Simulation summary

According to r2SCAN meta-GGA, Ca2SnGe in Amm2, #38 has a nearest neighbours (Sn–Ge) of 2.76 Å and a nearest neighbours (Ca–Ge) of 3.10 Å.

At the r2SCAN meta-GGA level, Ti3C2As in P63/mmc, #194 shows a nearest neighbours (Ti–C) of 2.12 Å and a nearest neighbours (Ti–As) of 2.62 Å.

At the r2SCAN meta-GGA level, In2GaF6 in C2/m, #12 shows a nearest neighbours (Ga–F) of 1.88 Å and a nearest neighbours (In–F) of 2.11 Å.

At the r2SCAN meta-GGA level, LaGdZn2As2O2 in P4mm shows a nearest neighbours (Gd–O) of 2.29 Å, a nearest neighbours (La–O) of 2.38 Å and a nearest neighbours (Zn–As) of 2.55 Å.

According to r2SCAN meta-GGA, La2MgAu4Si3 in P-4m2, #115 has a nearest neighbours (Au–Si) of 2.46 Å, a nearest neighbours (Mg–Au) of 2.63 Å and a nearest neighbours (La–Si) of 3.28 Å.

According to r2SCAN meta-GGA, Ti2NiSb in P21/m has a nearest neighbours (Ti–Ni) of 2.42 Å and a nearest neighbours (Ni–Sb) of 2.56 Å.

At the r2SCAN meta-GGA level, CuAu6Ga2 in C2/m, #12 shows a nearest neighbours (Au–Ga) of 2.60 Å and a nearest neighbours (Cu–Au) of 2.72 Å.

At the r2SCAN meta-GGA level, BaAuGa2 in R-3m, #166 shows a nearest neighbours (Au–Ga) of 2.65 Å and a nearest neighbours (Ba–Ga) of 3.43 Å.

At the r2SCAN meta-GGA level, CoRhAl2 in P4/mmm, #123 shows a nearest neighbours (Co–Al) of 2.47 Å and a nearest neighbours (Rh–Al) of 2.57 Å.

At the r2SCAN+rVV10 level, ScPTe in Pmm2 shows a nearest neighbours (P–P) of 2.32 Å, a nearest neighbours (Sc–P) of 2.80 Å and a nearest neighbours (Sc–Te) of 2.92 Å.

According to r2SCAN meta-GGA, Ta11Nb in Cmmm has a nearest neighbours (Ta–Nb) of 2.85 Å and a nearest neighbours (Ta–Ta) of 2.85 Å.

At the r2SCAN+rVV10 level, La6OsCl10 in P-1, #2 shows a nearest neighbours (La–Os) of 2.65 Å and a nearest neighbours (La–Cl) of 2.86 Å.

According to r2SCAN meta-GGA, NbV5Mn6 in Cmmm has a nearest neighbours (V–Mn) of 2.57 Å and a nearest neighbours (Nb–Mn) of 2.62 Å.

At the r2SCAN meta-GGA level, RuSbO4 in P2/c, #13 shows a nearest neighbours (Sb–O) of 1.97 Å and a nearest neighbours (Ru–O) of 2.00 Å.

At the r2SCAN+rVV10 level, La12Co5Ru in C2/m, #12 shows a nearest neighbours (La–Co) of 2.74 Å and a nearest neighbours (La–Ru) of 2.80 Å.

According to r2SCAN+rVV10, Tl2TeSe4 in C2/m, #12 has a nearest neighbours (Se–Se) of 2.38 Å, a nearest neighbours (Te–Se) of 2.82 Å and a nearest neighbours (Tl–Se) of 3.32 Å.